{"formula": "HfSSe on PtSTe", "xc": "r²SCAN+rVV10 with HSE06 band edges", "remark": "this method failed a lab check: barrier for holes", "valence band lineup (PtSTe measured from HfSSe) [eV]": 1.08}
{"formula": "FeNiGe (iron nickel germanide)", "sg": "P2₁/m", "xc": "r2SCAN", "electric field gradient Vzz at Ge [×10²¹ V/m²]": -7.93, "asymmetry parameter η of the Ge EFG tensor": 0.30, "modulus of the germanium nuclear quadrupole coupling e²Qq/h [MHz]": 37.6, "highest Ge NQR frequency [MHz]": 6.22}
{"formula": "indium(III) fluoride", "sg": "R3̄c", "xc": "G0W0 with spin-orbit coupling", "calculated energy gap [eV]": 8.55, "expt.": "band gap 8.2 eV"}
{"formula": "BaSeI", "sg": "Immm", "case": "at the lattice parameters of BaTeI", "xc": "PBEsol", "lowest zone-center optical phonon frequency (negative if imaginary) [cm-1]": 36.59}
{"formula": "Ge₅Si₂C", "sg": "Pm", "case": "neutral interstitial fluorine atom, 32 atoms per supercell", "xc": "v2-sregTM", "density of electronic states g(E) within roughly 0.4 eV on either side of the Fermi level [states/eV per atom]": 0.137}
{"formula": "GaSeI", "sg": "P2₁/m", "xc": "rVV10", "volume [Å^3/atom]": 32.2}
{"formula": "SrCuSb (strontium copper antimonide)", "sg": "P6̄m2", "xc": "r2SCAN", "remark": "doubtful", "bulk resistivity at room temperature [uOhm cm]": 65.5}
{"formula": "Ca2NiMnCm2O8", "sg": "Cm", "xc": "r²SCAN+U", "energy above the convex hull [meV/atom]": 34, "mass density [g/cm3]": 7.86, "total magnetic moment [μB per formula unit]": 0.00, "spin-orbit-corrected formation energy per atom [eV atom⁻¹]": -2.829}
{"formula": "Ca₂Pt₂Si (calcium platinum silicide)", "sg": "C2/c", "xc": "r2SCAN", "shear modulus [GPa]": 41.2, "Young's modulus E [GPa]": 107, "Poisson's ratio σ": 0.30, "mass density [g/cm3]": 8.01, "incompressibility K [GPa]": 85.8, "universal elastic anisotropy index": 0.63}
{"formula": "SrIn₂P₂ (strontium indium phosphide)", "sg": "P6₃/mmc", "case": "carbon on the phosphorus site", "xc": "HSE06", "E(−/0) - E_VBM [eV]": 0.01, "E_CBM - E(−/0) [eV]": 1.01}
{"formula": "Li6CuF8", "sg": "I4/mmm", "xc": "r²SCAN shifted to the HSE06 gap", "direct absorption onset at α = 1 μm⁻¹ [eV]": 4.36, "calculated onset–gap separation (E_onset − E_gap) [eV]": 0.10, "direct absorption onset at α = 10 μm⁻¹ [eV]": 7.88, "direct absorption coefficient at 589 nm [per μm]": 0.00, "ideal PCE at 0.5 μm absorber thickness (direct transitions only) [%]": 0.0}
{"formula": "KCu₆Cl₁₂ (potassium copper chloride)", "sg": "R3̄", "xc": "r²SCAN+U+rVV10", "magnetisation μ0M [T]": 0.14, "spin polarization of the density of states at the Fermi level [%]": -100}
{"formula": "Fe5CoRh2", "sg": "I4/mmm", "xc": "r2SCAN", "volume [Å^3/atom]": 12.5}
{"formula": "NaNpW₂O₈ (sodium neptunium tungsten oxide)", "sg": "I4̄", "xc": "r2SCAN", "size of the spin moment per neptunium atom with spin-orbit interaction included [μB]": 3.31}
{"formula": "CsPt₂GaSe₆ (cesium platinum gallium selenide)", "sg": "P2/m", "xc": "r²SCAN+rVV10", "mass density [g/cm3]": 6.08, "E_hull (compound itself excluded from the hull) [meV/atom]": 71, "cohesive energy [eV atom⁻¹]": 3.89}
{"formula": "UZr₄N₅ (uranium zirconium nitride)", "sg": "I4/m", "xc": "r2SCAN", "magnetic moment [μ_B/atom]": 0.00}